Calculated properties

According to r2SCAN+rVV10, LiAgUTe3 (lithium silver uranium telluride) (Cmcm) has a minimum Ag–Te interatomic distance of 2.75 Å, a minimum Li–Te interatomic distance of 3.07 Å and a minimum U–Te interatomic distance of 3.09 Å.
At the r2SCAN+rVV10 level, Pd3B(010) covered by Y3Ge5(010) shows a work per unit area to separate the interface into two free surfaces of 2.86 J/m2, a shortest nearest-neighbour distance across the interface of 2.41 Å and a junction contact potential of -0.569 eV.
At the r²SCAN level, MgRhSi (magnesium rhodium silicide) (Pnma) (remark: metallic, and in good metals electrons carry most of the heat) shows a Pugh's ratio B/G of 2.37, a vl of 6.19 km/s, a shear wave velocity of 3.22 km/s, an average sound velocity of 3.60 km/s, a θD of 432 K and a minimum lattice thermal conductivity of 1.1 W/m·K.
According to HSE06+SOC, conduction electrons in AgScSe2 (silver scandium selenide) (P-3m1) has a highest power factor normalised by the relaxation time at 300 K of 14 ×10¹⁰ W/(m K² s), a highest power factor normalised by the relaxation time at 600 K of 44 ×10¹⁰ W/(m K² s) and a highest power factor normalised by the relaxation time at 900 K of 79 ×10¹⁰ W/(m K² s).
At the r²SCAN level, Y2IrSb (yttrium iridium antimonide) (Amm2) shows an unscreened Drude plasma frequency ħω_p of 2.34 eV, a lowest principal unscreened plasma frequency of 0.96 eV, an energy of the lowest-lying plasmon of 14.27 eV, a total solar absorptance of an opaque surface of 49 %, a luminous transmittance of a 10 nm thick film of 21 % and a hyperbolic window width of 0.00 eV.
According to PET-OMat-S (machine-learned potential), Rb2K2CdP2 (rubidium potassium cadmium phosphide) (R-3m) has a V/N of 39.2 Å³/atom.
According to r2SCAN with HSE06 band edges, the Tl/CdSe(10-10) contact (remark: this method failed a lab check: a barrier's change between two contacts on one III–V crystal; this method failed a lab check: a barrier's change between two nitrides or other such compounds on Si or Ge) has an n-type SBH of 0.122 eV and a p-type SBH of 1.29 eV.
At the HSE06+SOC level, the junction between Ge and Si1−xGex (x = 0.375), strained to Si0.625Ge0.375 (001) shows a conduction band offset ΔEc (positive if lower in Ge) of -0.313 eV, a valence band offset ΔEv (positive if lower in Si0.625Ge0.375) of 0.655 eV, a calculated band gap Eg of Ge of 0.649 eV and a calculated band gap Eg of Si0.625Ge0.375 of 0.990 eV.